Computed values

Calculations on SnSb$_{2}$Te$_{4}$ (#166) (-2.4% biaxial strain in the (0001) plane) with rVV10 yield a minimum optical phonon frequency ω$_{min}$ at the Γ point (imaginary modes negative) of 32.99 cm-1. Calculations on CsTlSnBr6 (P312) with r2SCAN+rVV10 yield a mean Bader atomic volume of cesium of 40.1 Å^3, a mean Bader atomic volume of thallium of 34.1 Å^3, a mean Bader atomic volume of tin of 14.6 Å^3 and a mean Bader atomic volume of bromine of 41.0 Å^3. Calculations on NpAc$_{2}$O$_{5}$ (#15) with r2SCAN+U yield a VBM offset between the two spin channels of 1.77 eV and an opposite-spin conduction band edge above the CBM of 0.12 eV. Calculations on CaLaFeTiO6 (Pc) with r2SCAN+U yield an antiferromagnetic-to-paramagnetic transition temperature of 25 K, a mean-field estimate of the ordering temperature of 46 K, a θ$_{CW}$ of -72 K, an energy span of the magnon dispersion of 6.1 meV and a maximum spin-wave velocity of 4.2 km/s. With r2SCAN with spin–orbit coupling, we obtain for valence-band holes in InBiO$_{3}$ (#62) a S (900 K, doping 1e+18 cm⁻³) of 820 μV K⁻¹, a S (900 K, doping 1e+19 cm⁻³) of 622 μV K⁻¹, a S (900 K, doping 1e+20 cm⁻³) of 424 μV K⁻¹ and a S (900 K, doping 1e+21 cm⁻³) of 227 μV K⁻¹. With HSE06 with spin–orbit coupling, we obtain for the In$_{0.8125}$Ga$_{0.1875}$As$_{0.4375}$P$_{0.5625}$/In$_{0.6875}$Ga$_{0.3125}$As$_{0.5}$P$_{0.5}$ heterojunction grown on InP(001) a conduction band offset ΔE$_{c}$ (positive if lower in the first layer) of 0.00303 eV, a valence band offset ΔE$_{v}$ (positive if lower in the second layer) of -0.0460 eV, a theoretical band gap E$_{g}$ of the first layer of 0.988 eV and a theoretical band gap E$_{g}$ of the second layer of 0.945 eV. With r²SCAN, we obtain for Cu$_{5}$Rh (#65) an interband ε$_{2}$ at 3 eV of 11 and an interband ε$_{2}$ at 5 eV of 5.2. Calculations on Al$_{3}$Pt$_{4}$Sc$_{2}$ (#64) with r²SCAN (remark: elastically unstable) yield an elastic modulus c$_{44}$ of 56.3 GPa, an elastic modulus c$_{55}$ of 91.2 GPa and an elastic modulus c$_{66}$ of -9.0 GPa. With r2SCAN+rVV10 shifted to the HSE06 gap, we obtain for VMoSe4 (P-6m2) a refractive index n (λ → ∞) of 3.84, an electronic dielectric constant of 14.7, an optical constant n at 589 nm of 4.02, a double refraction at long wavelengths of 0.852, a double refraction for 589 nm light of 0.802 and an E$_{onset}$ (direct absorption, α = 1/μm) of 0.79 eV. Calculations on the (10$\bar{1}$4) surface plane of IrAuO$_{2}$ (#166) with r²SCAN yield a γ$_{surf}$ of 1.05 J/m². Calculations on Ga$_{3}$WN$_{20}$O$_{56}$ (#1) with r2SCAN+rVV10 (remark: the magnetic order is undecided) yield a magnetization M of 0.01 μB/atom. Calculations on K$_{2}$B$_{2}$Se$_{7}$ (#15) (at 600 K) with r2SCAN+rVV10 yield a phonon frequency at 50% of cumulative κ$_{lat}$ (grain size 100 nm) of 26 cm-1 and a phonon frequency at 90% of cumulative κ$_{lat}$ (grain size 100 nm) of 99 cm-1. With r²SCAN, we obtain for AlFeHf (#74) (remark: metallic, and in good metals electrons carry most of the heat) a Pugh ratio (K/G) of 1.42, a longitudinal wave speed c$_{L}$ of 5.33 km/s, a transverse elastic wave velocity v$_{t}$ of 3.21 km/s, an average speed of sound of 3.55 km/s, a θ$_{D}$ of 423 K and a minimum phonon thermal conductivity of 1.0 W/m·K. With r²SCAN, we obtain for CoPu$_{3}$ (#63) a magnetization M of 0.00 μB/atom. With PET-OMat-S (machine-learned potential), we obtain for MnPt6Ni5 (Immm) a bulk modulus of 163 GPa. Calculations on Sr(111) on TiSi-ended Ti5Si3(10−11) (Mn5Si3 structure) with r2SCAN+rVV10 yield an ideal work of separation (W$_{sep}$) of 1.78 J/m², a work of adhesion W$_{ad}$ (at most 2γ_metal) of 0.86 J/m², a wetting angle θ of 0 deg and an interfacial distance of 2.06 angstrom. With r²SCAN, we obtain for RuIn$_{3}$Na$_{3}$O$_{8}$ (#166) an electron DOS mass m$_{de}$ of 9.6 m_e, an effective density of states at the conduction band edge at 300 K of 7.4e+20 cm^-3, an energy distance to the next-lowest conduction band with the same spin orientation of 0.04 eV, a m$_{h}$ of 4.3 m_e, a hole DOS effective mass of 5.9 m_e and a N$_{v}$ at 300 K of 3.6e+20 cm^-3. With r2SCAN+U+rVV10, we obtain for Mn$_{4}$SiO$_{7}$TeCl$_{2}$ (#11) a modulus of rigidity of 20 GPa and a Young's modulus E of 56 GPa. Calculations on ZnGeAsP (#9) (at 300 K) with r²SCAN yield a κ$_{L}$ along a of 22 W/m·K, a κ$_{lat}$ (b axis) of 21 W/m·K and a c-axis lattice thermal conductivity of 22 W/m·K. Calculations on Na6MgO4 (P63mc) with r²SCAN yield a m$_{e}$* of 0.42 m_e. Calculations on BaS$_{2}$ (#140) with r2SCAN with spin–orbit coupling yield a spin splitting ΔE$_{VB}$ of 0.00 meV, a linear spin-splitting coefficient for holes of 0.00 eV Å, a conduction band spin-splitting energy of 0.00 meV and a spin-splitting strength α in the conduction band of 0.00 eV Å. Calculations on a barium substitutional on potassium in K$_{3}$ErSi$_{3}$O$_{10}$H$_{2}$ (#62) (site 4c at 0.13 0.25 0.08, in the growth that favours it most) with r2SCAN with HSE06 band edges yield a formation energy at the VBM for charge state +1 of -2.88 eV and a formation energy at the VBM for charge state 0 of 3.56 eV. Calculations on Zn$_{4}$La$_{2}$Ge$_{3}$Si (#115) with r²SCAN yield a cell volume per atom of 19.6 Å3/atom. With r²SCAN, we obtain for ZnPtNiTa (#216) a bare Drude plasma energy of 4.14 eV, a position of the lowest plasmon resonance of 15.81 eV, an absorptance averaged over the solar spectrum in the opaque limit of 46 %, a visible transmittance T$_{vis}$ at a film thickness of 10 nm of 21 % and a mean imaginary dielectric constant ε₂ due to interband transitions at wavelengths of 800 to 2500 nm of 32. Calculations on Ag5Au2In (Pbam) with r²SCAN yield a per-atom electron population of the occupied In(5p) states of 2.6 and an occupied In 5p band centre relative to E$_{F}$ of -3.67 eV. With r2SCAN+rVV10, we obtain for BiTeAt (#156) a mean Bader atomic volume of bismuth of 27.3 Å^3, a mean Bader atomic volume of tellurium of 43.0 Å^3 and a mean Bader atomic volume of astatine of 47.9 Å^3. Calculations on Al$_{2}$Fe$_{3}$Si (#164) (+2% biaxial strain in the (0001) plane) with GGA-PBEsol yield an ε$_{⊥}$ (normal to the (0001) plane) of -0.927 %. Calculations on Fm-3m Cu(111) on R-3 BaSnF6(11-20) with r2SCAN+rVV10 (remark: this method failed a lab check: work of separation) yield a separation work of 0.381 J/m². Calculations on CuRhBaSb$_{2}$ (#129) with r²SCAN yield a bare Drude plasma energy of 4.32 eV, a lowest unscreened intraband plasma energy over electric-field directions of 2.91 eV, a position of the lowest plasmon resonance of 12.51 eV, a quasi-static Q$_{LSPR}$ (−ε$_{1}$/ε$_{2}$) at 633 nm of 0.09, an absorptance averaged over the solar spectrum in the opaque limit of 48 % and a visible transmittance T$_{vis}$ at a film thickness of 10 nm of 52 %. With PBEsol+DMFT, we obtain for Co4Hf3V (Im-3m) a maximum dynamically screened moment of a d shell in the paramagnetic state of 1.667 μB, a highest instantaneous on-site magnetic moment of the d electrons of 2.415 μB and a quasiparticle mass enhancement of 2.396. Calculations on ZrBr$_{2}$ (#194) (temperature: 600, bands: hse06, carriers: electrons, doping: 19) with r2SCAN's bands fitted to HSE06's (with spin-orbit coupling) yield an E$_{g}$ used (HSE06+SOC) of 1.06 eV. Measurements on YP (Fm-3m) find a band gap of 1.0 eV. With HSE, we obtain for rock-salt YP a theoretical band gap of 0.00 eV.